CrCl3 (C2/m) by rev-vdW-DF2 -> magnetic moment 3.0 μB/formula unit
Ta2TiWCo8 (P-4m2) by DFT (LDA) (remark: another spin order may be lower) -> magnetic moment 2.11 μB/formula unit
Pr3HfSb5 (P63/mcm) by DFT-r2SCAN (remark: 4f moments left out) -> magnetic moment 0.00 μB/formula unit
CdSiP2 chalcopyrite by r²SCAN+rVV10 -> magnetic moment 0.00 μB/formula unit